Computed values

monoclinic barium aluminosilicate (BaAl2Si2O8) (space group C2/c), T/K = 300
functional: r2SCAN
phonon thermal conductivity (κph): 2.0 W/(m·K)
monoisotopic lattice thermal conductivity: 2.0 W/(m·K)
lattice thermal conductivity of a polycrystal with 100 nm grains: 1.7 W/(m·K)
lattice component of thermal diffusivity: 1.1 mm²/s
isochoric volumetric heat capacity: 1.89 MJ/(m³ K)
specific-heat-weighted anharmonic phonon linewidth in percent of frequency: 2.5
experiment: thermal conductivity = 3.25 W/(m K) (celsian, 298 K)

Sr8PtSi2O14 (space group C2), Sr on Pt's site, in the growth that favours it most
functional: r2SCAN with HSE06 band edges
remark: further charges may be stable
defect formation energy of the 0 charge state for EF at the valence band edge: 4.62 eV
defect formation energy of the -1 charge state for EF at the valence band edge: 5.09 eV
defect formation energy of the -2 charge state for EF at the valence band edge: 6.57 eV

hexagonal MnZr6Si2 (space group P-62m)
functional: r2SCAN
color coordinate L*: 78
color coordinate a*: 1
colour coordinate b*: 3
CIELAB chroma C*: 3

La5GeTe4 (space group I4/m)
functional: the Boltzmann equation for a metal (r2SCAN, scaled by Ziman's formula, with PBEsol's spin-orbit correction)
electrical resistivity due to phonon scattering at 77 K in the Ziman approximation, using r2SCAN with any correction for spin-orbit interaction: 5.83 μΩ cm

tetragonal Al2Y4O (space group I4/mmm)
functional: r2SCAN
color coordinate L*: 75
color coordinate a*: 4
colour coordinate b*: 2
CIELAB chroma C*: 4

orthorhombic ZrAg2K2Se4 (space group C222)
functional: r2SCAN+rVV10
modulus of rigidity (G): 10.0 GPa
tensile modulus: 26.6 GPa
Poisson coefficient: 0.33
ρ: 4.57 g/cm³
bulk modulus (K): 26.5 GPa
universal anisotropic index: 2.6

tetragonal ordered AlSb0.5P0.5 (space group P-4m2)
functional: r2SCAN+rVV10
modulus of rigidity (G): 40.1 GPa
tensile modulus: 101 GPa
Poisson coefficient: 0.26
ρ: 3.50 g/cm³
bulk modulus (K): 71.4 GPa
universal anisotropic index: 0.46

rhombohedral Zn4Cu2Mg (0001) (space group R-3m), 12.4 Å thick film
functional: MACE-MPA-0 (machine-learned potential)
γ_surf: 0.90 J/m^2

rhombohedral Al3Rh4Y (space group R-3m)
functional: r2SCAN
shortest Rh–Al distance: 2.49 Å
shortest Y–Rh distance: 2.77 Å

hexagonal molybdenum mononitride (11-20) grown on cubic vanadium dihydride (111)
functional: r2SCAN+rVV10
interfacial work of separation: 2.53 J/m^2
minimum distance across the interface d_min: 1.89 Å
work function of MoN minus that of VH2: -0.470 eV

rhombohedral NaBrF6 (space group R-3m)
functional: HSE06+BSE
Eb (lowest direct exciton): 2.632 eV
energy of the first bright exciton: 2.389 eV

rhombohedral HgNa3F6 (space group R3)
functional: BEEF-vdW
heat of formation: -2.20 eV atom⁻¹

Ti3AlN2 MAX phase
functional: r2SCAN
electrical resistivity along the a axis at 300 K: 61 μΩ cm
c-axis resistivity at 300 K: 72 μΩ cm

tetragonal Pt4YCaSi4 (100) (space group P4mm), YPt2Si2-terminated, with CaPt2Si2 beneath
functional: r2SCAN
WF: 4.36 eV

tetragonal AgPd6W (space group P4/mmm)
functional: r2SCAN
hyperbolic spectral bandwidth Δ(ħω): 0.00 eV
avg. Im ε_inter for λ from 800 to 2500 nm: 48

monoclinic InMg2AgSe4 (space group Cm), T/K = 300
functional: r2SCAN+rVV10
median phonon mean free path for heat conduction: 6.2 nm
median vg of heat-carrying phonons: 1.5 km s⁻¹
median relaxation time τ of the heat carriers: 4.1 ps

monoclinic RbLaN4H8 (space group C2/c)
functional: r2SCAN
calculated bandgap: 2.96 eV

monoclinic RuLa2Ca (space group P21/m)
functional: r2SCAN
mean atoms-in-molecules (AIM) basin volume for Ca: 40.8 Å³
mean atoms-in-molecules (AIM) basin volume for La: 34.3 Å³
mean atoms-in-molecules (AIM) basin volume for Ru: 27.4 Å³

GaSe2 (space group P-1)
functional: r2SCAN+rVV10
C11: 81.3 GPa
C12: 13.2 GPa
C13: 4.5 GPa
C22: 21.8 GPa
C23: 14.7 GPa
C33: 81.9 GPa

tetragonal Ga2RhNiLa (space group P4/nmm)
functional: r2SCAN
ε′(633 nm): -1.6
imaginary permittivity ε″ at 633 nm: 20

triclinic C6H20FeN14O8 (space group P-1)
functional: r2SCAN+rVV10
μ_Fe: 3.51 Bohr magnetons

orthorhombic Nb3Sc2Si4 (space group Pnma)
functional: r2SCAN
heat of formation: -0.87 eV atom⁻¹

trigonal ordered Ta1.5Nb0.5VC3 (space group P3m1), neutral vacant C site (Va_C) (site 1 of 6), 48-atom supercell
functional: r2SCAN
mean radial displacement of the defect's first coordination shell (positive outward): 0.029 Å
maximum change in position of a host atom: 0.077 Å

La8PtGa2 (space group C2/m)
functional: r2SCAN
ε′(633 nm): -7.9
imaginary permittivity ε″ at 633 nm: 25